At the vdW-DF-cx level, Sb4MnSe8 (R-3m) (remark: another spin order may be lower) shows a net magnetic moment of 3.93 μB per formula unit.

According to hybrid DFT (HSE06), tetragonal Pd1 Pt1 Se1 Te1 (P4_22_12) has a net moment per formula unit of 0.00 μB.

According to DFT (r2SCAN), orthorhombic Cu1 H1 O5 Sr1 V1 (P2_12_12_1) has a total magnetic moment of 0.00 μB per formula unit.

At the r²SCANh level, tetragonal Li2 O4 Sr1 Ti1 (I-4) shows a net moment of 0.00 μB/formula unit.